formula  symmetry  functional  average volume per atom [Å³/atom]
orthorhombic UScPo3  Cmcm, no. 63  r²SCAN+rVV10  32.5
trigonal In3TiSn2N2  P3m1, no. 156  PET-OMat-S (machine-learned potential)  20.4
trigonal VRuRh  P3m1, no. 156  r2SCAN  13.5
tetragonal Ta4CoZn  P4/mcc, no. 124  r2SCAN  16.0
monoclinic silver lanthanum tungstate (LaAgW2O8)  C2/m, no. 12  r2SCAN  13.8
orthorhombic BaNi2Zn  Pmma, no. 51  r2SCAN  20.2
orthorhombic Ba2CuNiMn2N3  Immm, no. 71  r2SCAN  16.6
orthorhombic niobium(V) oxybromide (NbOBr3)  Aem2, no. 39  r²SCAN+D3(BJ)  32.3